DFT results

We ran r2SCAN+rVV10 on Ca3LaBi3 (P213) and found that its ΔE(VB1–VB2) is 0.00 eV.